Computed values

HfCoRuAl [F-43m]; DFT-HSE06; calculated minimum vertical gap between the valence and conduction bands 0.57 eV; calculated band gap including spin-orbit coupling 0.55 eV; calculated spin-orbit-corrected direct band-gap energy 0.55 eV
V2O2(AsO4) [P2_12_12_1]; r2SCAN+U; calculated minimum vertical gap between the valence and conduction bands 0.91 eV
KGa5SnAsP5 [P3m1]; DFT-HSE06; calculated minimum vertical gap between the valence and conduction bands 1.48 eV; density 4.15 g/cm³; ΔE vs. competing phases 31 meV per atom
NaLu(SO4)2 [P2_1/m]; DFT-HSE06; calculated minimum vertical gap between the valence and conduction bands 7.94 eV; calculated band gap including spin-orbit coupling 7.83 eV
Cs3HoTm2Se6 [C2/m]; DFT-HSE06 (remark: 4f levels left out); calculated minimum vertical gap between the valence and conduction bands 3.08 eV
Rb2GeOSeS [C2/m]; DFT-HSE06; calculated minimum vertical gap between the valence and conduction bands 3.77 eV; calculated band gap including spin-orbit coupling 3.53 eV
Rb2AgHgF6 [Fm-3m]; DFT-HSE06; calculated minimum vertical gap between the valence and conduction bands 1.05 eV
C18H14N8 [P-1]; r2SCAN+rVV10; calculated minimum vertical gap between the valence and conduction bands 3.39 eV